Calculations on RhPd₈Au₂ (C2/m) with DFT-r2SCAN yield an energy above hull of 41 meV/atom, a cohesive energy of 4.10 eV/atom, a states at Fermi level of 1.03 per eV per atom, an unenhanced Sommerfeld coefficient of 26.8 mJ/(mol K²), a density of 13.27 g/cm³ and a formation energy with spin-orbit coupling of -0.007 eV/atom.
With DFT-r2SCAN, we obtain for SrSc₄ (I4/mmm) an energy above hull of 170 meV/atom, a cohesive energy of 3.41 eV/atom, a states at Fermi level of 0.47 per eV per atom, an unenhanced Sommerfeld coefficient of 5.55 mJ/(mol K²) and a density of 3.00 g/cm³.
Calculations on Sr₃CuIn₃ (C2/m) with DFT-r2SCAN yield an energy above hull of 50 meV/atom, a cohesive energy of 2.79 eV/atom, a states at Fermi level of 0.62 per eV per atom, an unenhanced Sommerfeld coefficient of 10.29 mJ/(mol K²) and a density of 5.12 g/cm³.
With DFT-r2SCAN, we obtain for Ru₂GaP (P4/mmm) an energy above hull of 117 meV/atom, a cohesive energy of 5.10 eV/atom, a states at Fermi level of 0.19 per eV per atom, an unenhanced Sommerfeld coefficient of 1.84 mJ/(mol K²) and a density of 9.76 g/cm³.
With r2SCAN+rVV10, we obtain for NaAg2OsBr8 (P2/m) an energy above hull of 19 meV/atom, a cohesive energy of 2.86 eV/atom, a states at Fermi level of 0.29 per eV per atom, an unenhanced Sommerfeld coefficient of 8.4 mJ/(mol K²), a density of 5.43 g/cm³ and a formation energy with spin-orbit coupling of -0.537 eV/atom.
Calculations on Ca₃Ga₂Al₃ (P6₃/mmc) with DFT-r2SCAN yield an energy above hull of 6 meV/atom, a cohesive energy of 3.29 eV/atom, a states at Fermi level of 0.34 per eV per atom, an unenhanced Sommerfeld coefficient of 6.48 mJ/(mol K²) and a density of 3.13 g/cm³.
Calculations on SrAuSn2 (P21/m) with DFT-r2SCAN yield an energy above hull of 6 meV/atom, a cohesive energy of 3.54 eV/atom, a states at Fermi level of 0.30 per eV per atom, an unenhanced Sommerfeld coefficient of 2.80 mJ/(mol K²), a density of 7.88 g/cm³ and a formation energy with spin-orbit coupling of -0.614 eV/atom.
With DFT-r2SCAN, we obtain for Zr2Au3Ga (Pmm2) an energy above hull of 54 meV/atom, a cohesive energy of 4.69 eV/atom, a states at Fermi level of 0.54 per eV per atom, an unenhanced Sommerfeld coefficient of 7.62 mJ/(mol K²), a density of 12.71 g/cm³ and a formation energy with spin-orbit coupling of -0.639 eV/atom.
With DFT-r2SCAN, we obtain for Sc₆SnSe₃ (P2₁/m) an energy above hull of 98 meV/atom, a cohesive energy of 4.71 eV/atom, a states at Fermi level of 0.70 per eV per atom, an unenhanced Sommerfeld coefficient of 16.5 mJ/(mol K²), a density of 4.62 g/cm³ and a formation energy with spin-orbit coupling of -1.207 eV/atom.
With DFT-r2SCAN, we obtain for Ba₂PdGe₂ (C2/m) an energy above hull of 81 meV/atom, a cohesive energy of 3.89 eV/atom, a states at Fermi level of 0.42 per eV per atom, an unenhanced Sommerfeld coefficient of 4.95 mJ/(mol K²) and a density of 6.01 g/cm³.
Calculations on Pd₂Au₈Zn (C2/m) with DFT-r2SCAN yield an energy above hull of 36 meV/atom, a cohesive energy of 3.48 eV/atom, a states at Fermi level of 0.31 per eV per atom, an unenhanced Sommerfeld coefficient of 8.1 mJ/(mol K²), a density of 16.77 g/cm³ and a formation energy with spin-orbit coupling of -0.120 eV/atom.
Calculations on SrPb2PtO6 (P21/c) with DFT-r2SCAN yield an energy above hull of 72 meV/atom, a cohesive energy of 4.38 eV/atom, a states at Fermi level of 0.20 per eV per atom, an unenhanced Sommerfeld coefficient of 4.8 mJ/(mol K²), a density of 9.05 g/cm³ and a formation energy with spin-orbit coupling of -1.327 eV/atom.
With DFT-r2SCAN, we obtain for Sc₆GaSb₂ (P-62m) an energy above hull of 0.0 meV/atom, a cohesive energy of 4.35 eV/atom, a states at Fermi level of 0.64 per eV per atom, an unenhanced Sommerfeld coefficient of 13.50 mJ/(mol K²), a density of 4.70 g/cm³ and a formation energy with spin-orbit coupling of -0.780 eV/atom.
Calculations on PtCu₅Zn₆ (Immm) with DFT-r2SCAN yield an energy above hull of 14 meV/atom, a cohesive energy of 3.03 eV/atom, a states at Fermi level of 0.26 per eV per atom, an unenhanced Sommerfeld coefficient of 7.2 mJ/(mol K²), a density of 9.79 g/cm³ and a formation energy with spin-orbit coupling of -0.189 eV/atom.
Calculations on MnRhZn₄ (Immm) with DFT-r2SCAN yield an energy above hull of 11 meV/atom, a cohesive energy of 2.71 eV/atom, a states at Fermi level of 0.22 per eV per atom, an unenhanced Sommerfeld coefficient of 3.06 mJ/(mol K²) and a density of 8.45 g/cm³.
With DFT-r2SCAN, we obtain for Zr₃InN (Pmmm) an energy above hull of 78 meV/atom, a cohesive energy of 5.83 eV/atom, a states at Fermi level of 0.64 per eV per atom, an unenhanced Sommerfeld coefficient of 7.60 mJ/(mol K²) and a density of 7.13 g/cm³.
Calculations on Ag4Ga (I4/m) with DFT-r2SCAN yield an energy above hull of 22 meV/atom, a cohesive energy of 2.86 eV/atom, a states at Fermi level of 0.27 per eV per atom, an unenhanced Sommerfeld coefficient of 3.15 mJ/(mol K²) and a density of 9.78 g/cm³.
Calculations on NbMnAl₂ (P4/mmm) with DFT-r2SCAN yield an energy above hull of 32 meV/atom, a cohesive energy of 4.54 eV/atom, a states at Fermi level of 0.44 per eV per atom, an unenhanced Sommerfeld coefficient of 4.16 mJ/(mol K²) and a density of 5.47 g/cm³.
Calculations on ScTeSe₄ (C2/m) with r2SCAN+rVV10 yield an energy above hull of 109 meV/atom, a cohesive energy of 3.64 eV/atom, a states at Fermi level of 0.45 per eV per atom, an unenhanced Sommerfeld coefficient of 6.36 mJ/(mol K²), a density of 5.23 g/cm³ and a formation energy with spin-orbit coupling of -0.717 eV/atom.
Calculations on Sr₃Pd₇Sn₂ (R-3m) with DFT-r2SCAN yield an energy above hull of 48 meV/atom, a cohesive energy of 4.03 eV/atom, a states at Fermi level of 0.41 per eV per atom, an unenhanced Sommerfeld coefficient of 11.5 mJ/(mol K²), a density of 8.24 g/cm³ and a formation energy with spin-orbit coupling of -0.643 eV/atom.
With DFT-r2SCAN, we obtain for La₈RhPt₅ (I-4) an energy above hull of 5 meV/atom, a cohesive energy of 5.72 eV/atom, a states at Fermi level of 1.05 per eV per atom, an unenhanced Sommerfeld coefficient of 34.7 mJ/(mol K²), a density of 9.56 g/cm³ and a formation energy with spin-orbit coupling of -1.031 eV/atom.
With r2SCAN+rVV10, we obtain for Y₅Bi₄Te (I4/m) an energy above hull of 1 meV/atom, a cohesive energy of 4.69 eV/atom, a states at Fermi level of 0.23 per eV per atom, an unenhanced Sommerfeld coefficient of 5.4 mJ/(mol K²), a density of 7.61 g/cm³ and a formation energy with spin-orbit coupling of -1.228 eV/atom.
Calculations on Y₄NiGa (P2₁/m) with DFT-r2SCAN yield an energy above hull of 71 meV/atom, a cohesive energy of 4.33 eV/atom, a states at Fermi level of 0.78 per eV per atom, an unenhanced Sommerfeld coefficient of 10.98 mJ/(mol K²) and a density of 5.12 g/cm³.
With DFT-r2SCAN, we obtain for Ni₃Pd₂Pt₃ (C2/m) an energy above hull of 49 meV/atom, a cohesive energy of 4.95 eV/atom, a states at Fermi level of 0.75 per eV per atom, an unenhanced Sommerfeld coefficient of 14.24 mJ/(mol K²), a density of 14.67 g/cm³ and a formation energy with spin-orbit coupling of -0.048 eV/atom.